1. rhombohedral boron monosulfide: r2SCAN+rVV10 C11 316 GPa, C12 39.8 GPa, C13 7.3 GPa, C33 37.7 GPa, C44 12.7 GPa, C14 -0.6 GPa